Computed values

Compound, Space group, Theory, Result
BaGe₆Pt₂Sr, Amm2, DFT-PBEsol, volume of the conventional unit cell 413.6 Å³; number of formula units Z 2; volume per atom 20.68 Å³
diuranium pentoxide, P6₃/mmc, DFT-r2SCAN, cell volume V (Z = 2) 167.6 Å³; volume per atom 11.97 Å³
antiperovskite BiCa₃N, -, PBE+D4, cell volume V (Z = 1) 117.5 Å³
TlGaCl4, Pnma, DFT-r2SCAN, cell volume (24 atoms) 719.0 Å³
MgTiIrAl, F-43m, B1WC, cell volume 234.9 Å³; number of formula units Z 4; volume per atom 14.68 Å³
IMoSeTe₃, P1̄, rev-vdW-DF2, unit cell volume 372.2 Å³; number of formula units Z 2
4H-niobium diselenide, -, r2SCAN+D3(BJ), volume of the conventional unit cell 261.4 Å³; number of formula units Z 4
Fe₃Ge₂Mn₃Te₂, C2/m, DFT-r2SCAN, cell volume V 340.0 Å³; number of formula units Z 2